Calculated properties

[hybrid DFT (HSE06)] BaCu6HgIn6O14 (R-3): unit cell volume (hexagonal axes) = 1233 Å³, number of atoms in the cell = 84
[DFT (r2SCAN)] Hf2ZnB2 (Cmmm): unit cell volume = 130.0 Å³, number of atoms in the cell = 10, volume per atom = 13.00 Å³
[hybrid DFT (HSE06)] CsLiCdO2 (C2/m): unit cell volume = 344.0 Å³, number of atoms in the cell = 20, volume per atom = 17.20 Å³
[DFT (r2SCAN)] Ta2Co5Ni (Amm2): unit cell volume = 189.4 Å³, number of atoms in the cell = 16
[HISS+SOC] Au2GeS3 (Cc): unit cell volume (Z = 4) = 552.8 Å³
[DFT (r2SCAN)] Zr2Al4C5 (R-3m): unit cell volume (hexagonal axes) = 397.0 Å³, number of formula units Z = 3, volume per atom = 12.03 Å³
[DFT (r2SCAN)] rocksalt CdSe: unit cell volume (Z = 4) = 183.8 Å³
[MACE-MPA-0 (machine-learned potential)] V3B2 (Cmcm) (remark: doubtful: it relaxed to a cell whose proportions differ from the given one's by over 8%): unit cell volume = 206.8 Å³, number of atoms in the cell = 20
[DFT-PBEsol] ScAgSe2 (P212121): unit cell volume (Z = 4) = 341.4 Å³, volume per atom = 21.34 Å³
[optB88-vdW] CaMg3Nb2N6 (P1): unit cell volume (12 atoms) = 160.6 Å³
[DFT (r2SCAN)] LaRh2P (Cmcm): unit cell volume (Z = 4) = 292.8 Å³
[DFT (r2SCAN)] RuIrSb2Te2 (P21): unit cell volume = 268.0 Å³, number of atoms in the cell = 12
[DFT (r2SCAN)] ScAlNb2O8 (C222): unit cell volume = 295.2 Å³, number of atoms in the cell = 24, volume per atom = 12.30 Å³
[r²SCAN+D4] PtIr2(NH3)10Cl10 (C2/m): unit cell volume = 1151 Å³, number of formula units Z = 2
[hybrid DFT (HSE06)] YCuGeS3 (P2_1/m): unit cell volume = 254.8 Å³, number of atoms in the cell = 12
[DFT-PBE] AgCu2In (Pm): unit cell volume = 128.6 Å³, number of formula units Z = 2, volume per atom = 16.07 Å³
[DFT (r2SCAN)] Ca4Ag3In (Pmm2): unit cell volume = 221.4 Å³, number of atoms in the cell = 8
[r²SCAN+D3(BJ)-ATM] Hf2In2N (R-3m): unit cell volume (hexagonal axes) = 277.1 Å³, number of formula units Z = 3, volume per atom = 18.48 Å³
[MACE-MPA-0 (machine-learned potential)] NaLiFe2Sb2 (P4mm): unit cell volume = 122.9 Å³, number of formula units Z = 1
[DFT (r2SCAN)] Be5SiB2C (I-4m2): unit cell volume (Z = 2) = 143.3 Å³
[SevenNet-0+D3(BJ) (machine-learned potential)] rock-salt SrSe (Fm-3m): unit cell volume = 240.5 Å³, number of formula units Z = 4, volume per atom = 30.07 Å³
[DFT (r2SCAN)] Er2Pt9Ga3 (I4/mmm): unit cell volume = 892.1 Å³, number of formula units Z = 4, volume per atom = 15.93 Å³
[DFT (r2SCAN)] La4Ni2Ag3 (P2/m): unit cell volume = 219.1 Å³, number of atoms in the cell = 9
[DFT (r2SCAN)] Ca4PtAu2 (R-3m): unit cell volume (hexagonal axes, Z = 3) = 541.4 Å³
[SevenNet-l3i5 (machine-learned potential)] VRh2Ni (P4/mmm): unit cell volume (4 atoms) = 52.41 Å³
[DFT (r2SCAN)] Mg3ZnSe4 (R-3m): unit cell volume (hexagonal axes, 24 atoms) = 480.2 Å³, volume per atom = 20.01 Å³
[DFT (r2SCAN)] LiRu7N (Cmc2_1): unit cell volume (72 atoms) = 903.6 Å³
[DFT (r2SCAN)] Ta2Si (P-3m1): unit cell volume = 52.54 Å³, number of atoms in the cell = 3
[DFT (r2SCAN)] Mo2GaC MAX phase (P6_3/mmc): unit cell volume (8 atoms) = 105.9 Å³
[DFT (r2SCAN)] BaZn3Al4 (P4/mmm): unit cell volume (Z = 1) = 161.5 Å³, volume per atom = 20.19 Å³
[DFT-PBE] Sc2O3 (R-3c): unit cell volume (hexagonal axes, Z = 6) = 356.9 Å³
[DFT-PBEsol] ZrMoSi2C4 (P3m1): unit cell volume (16 atoms) = 196.1 Å³